{"formula": "zinc-blende SiGe", "sg": "F-43m", "case": "oxygen-oxygen pair (O_i–O_i), an ordered alloy", "xc": "r²SCAN", "complex binding energy (O_i^{×} + O_i^{×} ⇌ (O_i-O_i)^{×}, positive means attraction) [eV]": 0.58}
{"formula": "Si", "case": "indium-antimony pair (In_Si–Sb_Si)", "xc": "HSE06", "complex binding energy (In_Si′ + Sb_Si^{•} ⇌ (In_Si-Sb_Si)^{×}, positive means attraction) [eV]": 0.60}
{"formula": "β-Ga2O3", "sg": "C2/m", "case": "S on O's site next to interstitial Ga", "xc": "PBE0", "remark": "S_O–Ga_i(+5) may not be converged", "complex binding energy (S_O^{••} + Ga_i^{•••} ⇌ (S_O-Ga_i)^{•••••}, positive means attraction) [eV]": -0.94}
{"formula": "quartz (SiO2)", "sg": "P3221", "case": "zirconium-lithium pair (Zr_Si–Li_i)", "xc": "HSE06", "complex binding energy (Zr_Si^{×} + Li_i^{•} ⇌ (Zr_Si-Li_i)^{•}, positive means attraction) [eV]": 0.13, "complex binding energy (Zr_Si^{×} + Li_i^{×} ⇌ (Zr_Si-Li_i)^{×}, positive means attraction) [eV]": 1.41}
{"formula": "HfSiO4", "sg": "I41/amd", "case": "Al on Si's site next to P on Si's site", "xc": "r²SCAN", "remark": "Al_Si–P_Si(-4) has rearranged away from the named sites; some electrons of Al_Si–P_Si(-4) may be the host's own; some electrons of P_Si(-3) may be the host's own", "complex binding energy (Al_Si′ + P_Si′′′ ⇌ (Al_Si-P_Si)′′′′, positive means attraction) [eV]": -0.70}
{"formula": "2H-MoS2", "sg": "P63/mmc", "case": "chlorine-rhenium pair (Cl_S–Re_Mo)", "xc": "HSE06", "remark": "the donor level of Re_Mo is probably too deep", "complex binding energy (Fermi energy at the valence band edge, positive means attraction) [eV]": -0.72, "complex binding energy (Fermi energy at mid-gap, positive means attraction) [eV]": 0.03, "complex binding energy (Fermi energy at the conduction band edge, positive means attraction) [eV]": 0.49, "complex binding energy (neutral defects, positive means attraction) [eV]": 0.49}
{"formula": "β-Si3N4", "case": "carbon-vacancy pair (C_Si–V_Si)", "xc": "HSE06", "remark": "C_Si–v_Si(+1) can rearrange into a lower defect; the host may rearrange around C_Si–v_Si(+1); C_Si–v_Si can rearrange into a lower defect; v_Si can rearrange into a lower defect", "complex binding energy (C_Si^{•} + V_Si^{×} ⇌ (C_Si-V_Si)^{•}, positive means attraction) [eV]": 2.77}
{"formula": "GaAs", "case": "oxygen-oxygen pair (O_As–O_As)", "xc": "r²SCAN", "remark": "the host may rearrange around O_As–O_As(0); the host may rearrange around O_As(-1)", "complex binding energy (O_As′ + O_As^{•} ⇌ (O_As-O_As)^{×}, positive means attraction) [eV]": 1.44}
{"formula": "rutile GeO2", "sg": "P42/mnm", "case": "arsenic-vacancy pair (As_Ge–V_Ge)", "xc": "HSE06", "remark": "As_Ge–v_Ge can rearrange into a lower defect; v_Ge(-4) may not be converged; v_Ge can rearrange into a lower defect", "complex binding energy (Fermi energy at the conduction band edge, positive means attraction) [eV]": 1.62}
{"formula": "monoclinic HfO2", "sg": "P21/c", "case": "tungsten-vacancy pair (W_Hf–V_O)", "xc": "PBE0", "remark": "some electrons of W_Hf–v_O(-3) may be the host's own", "complex binding energy (W_Hf′ + V_O′′ ⇌ (W_Hf-V_O)′′′, positive means attraction) [eV]": 2.22}
{"formula": "bixbyite In2O3", "case": "hafnium-hafnium pair (Hf_In–Hf_In)", "xc": "HSE06", "complex binding energy (Fermi level at the host's own trapped hole's level, positive means attraction) [eV]": -0.30, "complex binding energy (Fermi energy at mid-gap, positive means attraction) [eV]": -0.30, "complex binding energy (Fermi energy at the conduction band edge, positive means attraction) [eV]": -0.30, "complex binding energy (neutral defects, positive means attraction) [eV]": -0.30}
{"formula": "hexagonal La2O3", "case": "oxygen divacancy (V_O–V_O)", "xc": "HSE06", "remark": "a level of v_O(-1) may be missing", "complex binding energy (V_O′ + V_O^{×} ⇌ (V_O-V_O)′, positive means attraction) [eV]": -0.12}
{"formula": "ZrHfO4", "sg": "Pc", "case": "strontium-yttrium pair (Sr_Hf–Y_Hf), an ordered alloy", "xc": "r²SCAN", "remark": "the host may rearrange around Sr_Hf(+1)", "complex binding energy (Sr_Hf^{•} + Y_Hf′ ⇌ (Sr_Hf-Y_Hf)^{×}, positive means attraction) [eV]": 0.34}
{"formula": "monoclinic ZrO2", "sg": "P21/c", "case": "magnesium-yttrium pair (Mg_Zr–Y_Zr)", "xc": "HSE06", "remark": "the host may rearrange around Mg_Zr–Y_Zr(+1); the host may rearrange around Mg_Zr(+1)", "complex binding energy (Mg_Zr^{•} + Y_Zr^{×} ⇌ (Mg_Zr-Y_Zr)^{•}, positive means attraction) [eV]": 0.87}
{"formula": "α-Al2O3", "sg": "R-3c", "case": "silicon-vacancy pair (Si_Al–V_O)", "xc": "r²SCAN", "remark": "Si_Al–v_O can rearrange into a lower defect", "complex binding energy (Si_Al^{•} + V_O^{••} ⇌ (Si_Al-V_O)^{•••}, positive means attraction) [eV]": -0.80, "complex binding energy (Si_Al^{•} + V_O^{•} ⇌ (Si_Al-V_O)^{••}, positive means attraction) [eV]": -0.38, "complex binding energy (Si_Al^{•} + V_O^{×} ⇌ (Si_Al-V_O)^{•}, positive means attraction) [eV]": 0.32, "complex binding energy (Si_Al′ + V_O^{×} ⇌ (Si_Al-V_O)′, positive means attraction) [eV]": 1.84}
{"formula": "AlN", "case": "germanium-vacancy pair (Ge_Al–V_Al)", "xc": "PBE0", "remark": "v_Al can rearrange into a lower defect", "complex binding energy (Ge_Al^{•} + V_Al^{•} ⇌ (Ge_Al-V_Al)^{••}, positive means attraction) [eV]": -0.51, "complex binding energy (Ge_Al^{•} + V_Al^{×} ⇌ (Ge_Al-V_Al)^{•}, positive means attraction) [eV]": 0.27, "complex binding energy (Ge_Al^{•} + V_Al′ ⇌ (Ge_Al-V_Al)^{×}, positive means attraction) [eV]": 0.89, "complex binding energy (Ge_Al^{•} + V_Al′′ ⇌ (Ge_Al-V_Al)′, positive means attraction) [eV]": 1.29, "complex binding energy (Ge_Al^{•} + V_Al′′′ ⇌ (Ge_Al-V_Al)′′, positive means attraction) [eV]": 1.74}
{"formula": "rutile SnO2", "sg": "P42/mnm", "case": "Ga on Sn's site next to N on O's site", "xc": "HSE06", "remark": "Ga_Sn–N_O(+4) may not be converged; N_O(+5) can rearrange into a lower defect; N_O(+5) may not be converged; the host may rearrange around N_O(+5)", "complex binding energy (Fermi energy at the valence band edge, positive means attraction) [eV]": 3.81}
{"formula": "cubic diamond (C)", "case": "silicon-carbon pair (Si_C–C_i)", "xc": "HSE06", "complex binding energy (Fermi energy at the valence band edge, positive means attraction) [eV]": 1.04, "complex binding energy (Fermi energy at mid-gap, positive means attraction) [eV]": 1.19, "complex binding energy (Fermi energy at the conduction band edge, positive means attraction) [eV]": 3.01, "complex binding energy (neutral defects, positive means attraction) [eV]": 1.19}
{"formula": "sinoite (Si2N2O)", "case": "carbon-phosphorus pair (C_N–P_Si)", "xc": "HSE06", "remark": "some electrons of P_Si(-3) may be the host's own", "complex binding energy (Fermi energy at the conduction band edge, positive means attraction) [eV]": -1.44}
{"formula": "4H-SiC", "case": "phosphorus on the silicon site next to vanadium on the silicon site", "xc": "HSE06", "complex binding energy (Fermi energy at the valence band edge, positive means attraction) [eV]": -0.45, "complex binding energy (Fermi energy at mid-gap, positive means attraction) [eV]": 0.15, "complex binding energy (Fermi energy at the conduction band edge, positive means attraction) [eV]": 0.54, "complex binding energy (neutral defects, positive means attraction) [eV]": 1.72}
{"formula": "wurtzite BeO", "case": "boron-lithium pair (B_Be–Li_Be)", "xc": "r²SCAN", "remark": "some electrons of B_Be–Li_Be(-4) may be the host's own; B_Be–Li_Be(-4) may not be converged", "complex binding energy (B_Be′′′ + Li_Be′ ⇌ (B_Be-Li_Be)′′′′, positive means attraction) [eV]": -1.38}
{"formula": "GaN", "case": "cadmium-vacancy pair (Cd_Ga–V_Ga)", "xc": "HSE06", "remark": "Cd_Ga–v_Ga(0) can rearrange into a lower defect; the host may rearrange around Cd_Ga–v_Ga(0); Cd_Ga–v_Ga can rearrange into a lower defect", "complex binding energy (Cd_Ga′ + V_Ga^{•} ⇌ (Cd_Ga-V_Ga)^{×}, positive means attraction) [eV]": 1.07}
{"formula": "cubic Y2O3", "sg": "Ia-3", "case": "F on O's site next to Ge on Y's site", "xc": "HSE06", "remark": "some electrons of F_O–Ge_Y(-4) may be the host's own; the host may rearrange around F_O–Ge_Y(-4); some electrons of Ge_Y(-3) may be the host's own", "complex binding energy (Fermi energy at the conduction band edge, positive means attraction) [eV]": 0.87}
{"formula": "ZnO", "case": "nitrogen-vacancy pair (N_O–V_O)", "xc": "HSE06", "complex binding energy (Fermi energy at mid-gap, positive means attraction) [eV]": 0.96, "complex binding energy (Fermi energy at the conduction band edge, positive means attraction) [eV]": 0.10, "complex binding energy (neutral defects, positive means attraction) [eV]": 0.63}